Task: estimate the DFT (LDA) result for SnSiSe3 [R-3].
Answer: bulk modulus 43 GPa

Q: What does DFT-r2SCAN give for the Si/a-Ta0.7Ga0.3O2.2 interface (remark: a learned potential made the glass; this method failed its lab check)?
A: The insulator density is 6.275 g/cm³ and the insulator's optical permittivity is 3.552.

Q: What does DFT-r2SCAN give for hexagonal Hf3NiPdAuAl3 [P-6, no. 174]?
A: The field gradient Vzz (Al) is -0.65 ×10²¹ V/m², the field gradient's asymmetry (Al) is 0.64, the quadrupole coupling size (Al) is 2.32 MHz and the highest NQR line (Al) is 0.652 MHz.

Task: estimate the DFT-PBEsol result for trigonal intermetallic MgYCu2Ga2 [P-3m1, no. 164].
Answer: volume 17.0 Å³ per atom

Q: What does DFT-r2SCAN give for hexagonal potassium yttrium oxide KYO2 [P63/mmc, no. 194]?
A: The volume is 16.0 Å³ per atom.

Task: estimate the DFT-r2SCAN result for tetragonal barium gadolinium palladium oxide BaGd2PdO5 [P4/mbm, no. 127].
Answer: nearest neighbours (Pd–O) 2.00 Å, nearest neighbours (Gd–O) 2.25 Å and nearest neighbours (Ba–O) 2.94 Å

Q: What does r2SCAN+U give for cubic barium titanium niobium oxide Ba2TiNbO6 [Fm-3m, no. 225]?
A: The net magnetic moment is 0.06 μB per atom.

Task: estimate the DFT-r2SCAN result for Ti2Sn3 [Cmce].
Answer: elastic constant (C44) 55.2 GPa, elastic constant (C55) 47.2 GPa and elastic constant (C66) 42.6 GPa

Q: What does rev-vdW-DF2+U give for a Bi substitutional on C in cubic CuBC4N4 [P-43m, no. 215] (1 out of 16) (remark: doubtful)?
A: The net spin moment of the cell is 0.334 μB and the largest spin moment on one atom is 0.080 μB.

Task: estimate the optB86b-vdW result for B2 TiCo.
Answer: volume 12.9 Å³ per atom

Q: What does DFT-r2SCAN give for monoclinic intermetallic SrCaPd [P21/c, no. 14] (remark: metallic, and in good metals electrons carry most of the heat)?
A: The bulk over shear modulus is 2.07, the longitudinal sound speed is 3.34 km/s, the transverse sound speed is 1.81 km/s, the mean sound speed is 2.02 km/s, the Debye temperature is 190 K and the minimum lattice thermal conductivity is 0.39 W/(m K).

Task: estimate the DFT-r2SCAN result for monoclinic intermetallic CuAg4 [C2/m, no. 12].
Answer: nearest neighbours (Cu–Cu) 2.46 Å, nearest neighbours (Cu–Ag) 2.67 Å and nearest neighbours (Ag–Ag) 2.88 Å

Task: estimate the DFT-r2SCAN result for rhombohedral rubidium lead plutonium oxide Rb2PbPuO6 [R-3m, no. 166].
Answer: energy above hull 34 meV/atom, cohesive energy 4.45 eV/atom, density 7.35 g/cm³ and formation energy with spin-orbit coupling -2.018 eV/atom

Q: What does DFT-r2SCAN give for monoclinic intermetallic V2Mo2Al [C2/m, no. 12]?
A: The formation energy is -0.16 eV per atom.

Q: What does DFT-r2SCAN give for hexagonal zirconium gallium oxide Zr5Ga3O [P63/mcm, no. 193]?
A: The highest phonon energy is 49 meV.

Q: What does r2SCAN+SOC give for BiN3S4Cl4 [P-1]?
A: The r2SCAN gap with the coupling is 2.31 eV.

Q: What does DFT-r2SCAN give for trigonal niobium carbide Nb2C [P-3m1, no. 164] (absolute temperature 600 K)?
A: The median free path (heat carriers) is 80 nm, the median speed (heat carriers) is 2.8 km/s and the median lifetime (heat carriers) is 19 ps.

Q: What does DFT-r2SCAN give for Ba6Mg7F26 [Immm]?
A: The electronic permittivity is 2.27, the ionic permittivity is 8.50, the refractive index is 1.51, the birefringence is 0.009, the reflectance below the gap is 0.041 and the electronic polarisability is 37.7 Å³ per formula unit.

Q: What does r2SCAN+rVV10 give for triclinic C20H12Cd3N14S6 [P-1, no. 2]?
A: The elastic constant (C11) is 19.1 GPa, the elastic constant (C12) is 12.1 GPa, the elastic constant (C13) is 11.4 GPa, the elastic constant (C22) is 25.9 GPa, the elastic constant (C23) is 17.2 GPa and the elastic constant (C33) is 37.0 GPa.

Task: estimate the r2SCAN+D3(BJ) result for C6H6IP [P21/m] (-0.8% uniaxial strain along [010]).
Answer: mean electron effective mass 1.27 electron masses

Task: estimate the DFT-r2SCAN result for SrAg [Pnma].
Answer: states at the Fermi level 0.57 per eV per atom

Q: What does r2SCAN+rVV10 give for triclinic MgGa2Te3Se [P1, no. 1]?
A: The bulk over shear modulus is 1.86, the longitudinal sound speed is 3.42 km/s, the transverse sound speed is 1.92 km/s, the mean sound speed is 2.13 km/s, the Debye temperature is 204 K and the minimum lattice thermal conductivity is 0.42 W/(m K).

Q: What does DFT-r2SCAN give for rhombohedral intermetallic Sc2Co3Al [R-3m, no. 166] (remark: the magnetic order is undecided)?
A: The largest atomic moment is 1.58 μB, the magnetisation is 0.00 T, the size of the spin polarisation at Fermi level is 0.00 % and the lead of parallel spins over the best other order is -2 meV per magnetic atom.

Task: estimate the r2SCAN with HSE06 band edges result for an O interstitial in triclinic CaGe2O5 (remark: further charges may be stable).
Answer: transition level above valence band (0/-1) 2.77 eV, transition level below conduction band (0/-1) 1.85 eV, transition level above valence band (-1/-2) 2.99 eV and transition level below conduction band (-1/-2) 1.63 eV

Task: estimate the DFT-r2SCAN result for monoclinic ZnSnP4O12 [C2/c, no. 15].
Answer: theoretical band gap 4.11 eV

Task: estimate the DFT-r2SCAN result for a substitutionally disordered alloy of Y2.167In3.833WO12 [R-3, no. 148].
Answer: mean nearest neighbour distances (Y–O) 2.29 Å and mean nearest neighbour distances (In–O) 2.21 Å

Q: What does r2SCAN shifted to the HSE06 gap give for rhombohedral sodium lithium calcium fluoride NaLiCa2F6 [R3, no. 146]?
A: The refractive index at long wavelengths is 1.40, the electronic permittivity is 1.97, the refractive index at 589 nm is 1.41, the birefringence at long wavelengths is 0.006, the birefringence at 589 nm is 0.006 and the Abbe number is 100.

Q: What does r2SCAN+SOC give for LaInSe2 [Amm2] (remark: The undoped crystal's own electrons and holes change the coefficient by 10 μV/K or more up to 10¹⁸ per cm³ at 300 K, up to 10¹⁹ at 600 K and up to 10²⁰ at 900 K, and the second set's often at heavier doping and lower temperature too. Those values hang on the gap, and on giving electrons and holes the same relaxation time. r2SCAN usually makes a gap too narrow. HSE06 gives these bands a gap of 0.32 eV)?
A: The undoped conductivity over relaxation time (c, 300 K) is 0.015 ×10¹⁸ per Ω m s, the undoped conductivity over relaxation time (c, 600 K) is 0.21 ×10¹⁸ per Ω m s and the undoped conductivity over relaxation time (c, 900 K) is 0.58 ×10¹⁸ per Ω m s.

Q: What does r2SCAN+rVV10 shifted to the HSE06 gap give for trigonal silver indium gallium bromide AgInGa2Br8 [P-3, no. 147]?
A: The refractive index at long wavelengths is 1.98, the electronic permittivity is 3.93, the refractive index at 589 nm is 2.04, the birefringence at long wavelengths is 0.010, the birefringence at 589 nm is 0.013 and the Abbe number is 23.

Q: What does r2SCAN+rVV10 give for triclinic C18H12O6Si [P-1, no. 2]?
A: The nearest neighbours (H–C) is 1.08 Å, the nearest neighbours (C–O) is 1.19 Å, the nearest neighbours (C–C) is 1.38 Å and the nearest neighbours (Si–C) is 1.86 Å.

Q: What does DFT-HSE06 give for a S vacancy in tetragonal ordered CdTe0.2S0.8 [I-4m2, no. 119] (Wyckoff 4f, x = 0, y = 0.5, z = 0.64)?
A: The transition level above valence band (+2/0) is 0.76 eV and the transition level below conduction band (+2/0) is 0.62 eV.

Q: What does r2SCAN with HSE06 band edges give for a Zn interstitial defect in beta-SiC (at the defect's most favorable μ limit) (remark: further charges may be stable)?
A: The formation energy with Fermi level at valence band top (charge +2) is 3.23 eV, the formation energy with Fermi level at valence band top (charge +1) is 5.28 eV and the formation energy with Fermi level at valence band top (charge 0) is 7.47 eV.